## Ba3Ge4Se in I4/mcm
r2SCAN results
unit cell volume (Z = 4): 1006 Å³

## BaPbHf2O6 in Imm2
SevenNet-l3i5 (machine-learned potential) results
unit cell volume: 294.9 Å³
number of formula units Z: 2

## HfTiO4 (hafnium titanate) in P21212, No. 18
MACE-MPA-0 (machine-learned potential) results
unit-cell volume (12 atoms): 137.9 Å³

## ZrTiV4Mo6 in C2/m, No. 12
HISS results
unit cell volume: 360.2 Å³
number of formula units Z: 2

## LiRh2In in Fm-3m, No. 225
PBEsol results
cell volume V: 232.5 Å³
number of formula units Z: 4
volume per atom: 14.53 Å³

## NbIn31Sn15SbTe16 in P1
r²SCAN+rVV10 results
unit-cell volume: 2287 Å³
number of atoms in the cell: 64

## Ge7Sn9 in P3m1, No. 156
GFN1-xTB (tight binding) results
conventional cell volume: 463.9 Å³
number of formula units Z: 1
volume per atom: 29.00 Å³

## SrSn6Bi2 in C2/m, No. 12
r²SCAN+rVV10 results
cell volume V: 547.2 Å³
number of formula units Z: 2

## YAuGe in P63mc, No. 186
PET-OMat-S (machine-learned potential) results
volume of the unit cell: 127.3 Å³
number of formula units Z: 2

## CuWO4 (copper tungstate) in P21/c, No. 14
r²SCAN+U results
unit cell volume (Z = 2): 132.1 Å³

## ScNbO4 (scandium niobate) in P-4m2, No. 115
MACE-MPA-0 (machine-learned potential) results
volume of the unit cell: 65.29 Å³
number of formula units Z: 1

## KHgCl3 in Pm-3m, No. 221
r2SCAN results
unit cell volume (5 atoms): 146.8 Å³

## polar Dion–Jacobson phase CsNdNb2O7
HSEsol results
conventional cell volume (Z = 2): 327.8 Å³
volume per atom: 14.90 Å³

## Co3Cu in I4/mmm
MEAM (force field) results
volume of the unit cell: 91.37 Å³
number of atoms in the cell: 8

## SrCrO4 (strontium chromate) in Pnma, No. 62
r2SCAN results
unit-cell volume (Z = 4): 337.6 Å³

## CdAg in Pm-3m
PBE+D3(BJ) results
cell volume V (Z = 1): 36.84 Å³

## YV5Co3 in Pmm2, No. 25
r2SCAN results
unit cell volume (Z = 4): 512.6 Å³

## TiSSe in P3m1, No. 156
LDA results
unit cell volume: 56.30 Å³
number of formula units Z: 1
volume per atom: 18.77 Å³

## BaSrHfZrO6 in P2/m
MACE-MPA-0+D3(BJ) (machine-learned potential) results
unit cell volume: 144.9 Å³
number of formula units Z: 1
volume per atom: 14.49 Å³

## YNb2O5N in P1, No. 1
r2SCAN results
volume of the conventional unit cell (Z = 4): 441.4 Å³

## Ag2GaBTeSe3 in P1
r2SCAN results
cell volume: 185.3 Å³
number of formula units Z: 1

## Ca2CuAuAs2 in P-6m2, No. 187
r2SCAN results
cell volume V (6 atoms): 127.6 Å³

## W3MoSe8 in Pmm2, No. 25
SevenNet-l3i5+D3(BJ) (machine-learned potential) results
cell volume V (12 atoms): 240.0 Å³

## Al2AsSb in R3m, No. 160
PBE+D3 results
cell volume (hexagonal axes, 12 atoms): 317.4 Å³